First-principles data

r2SCAN meta-GGA run on tetragonal Ru4RhAl5 [P4/mmm] finished: resistivity at 300 K (a) = 7.9 μΩ cm, resistivity at 300 K (c) = 12 μΩ cm
r2SCAN meta-GGA run on tetragonal YZn12 [I4/mmm] finished: resistivity at 300 K (a) = 13 μΩ cm, resistivity at 300 K (c) = 7.0 μΩ cm
r2SCAN meta-GGA run on tetragonal Pd5Cu4 [I4/mmm] finished: resistivity at 300 K (a) = 5.2 μΩ cm, resistivity at 300 K (c) = 5.2 μΩ cm
r2SCAN meta-GGA run on tetragonal SrRuB [P4/nmm] finished: resistivity at 300 K (a) = 13 μΩ cm, resistivity at 300 K (c) = 160 μΩ cm
r2SCAN meta-GGA run on ScCuSi [Pnma] finished: resistivity at 300 K (a) = 87 μΩ cm, resistivity at 300 K (b) = 41 μΩ cm, resistivity at 300 K (c) = 40 μΩ cm
r2SCAN meta-GGA run on orthorhombic ErNiGa [Pnma] finished: resistivity at 300 K (a) = 40 μΩ cm, resistivity at 300 K (b) = 34 μΩ cm, resistivity at 300 K (c) = 69 μΩ cm
PBEsol + spin-orbit coupling run on SrPtGe3 [I4mm] finished: resistivity at 300 K (a) = 20 μΩ cm, resistivity at 300 K (c) = 27 μΩ cm
PBEsol + spin-orbit coupling run on Ta5Sb4 [I4/m] finished: resistivity at 300 K (a) = 62 μΩ cm, resistivity at 300 K (c) = 40 μΩ cm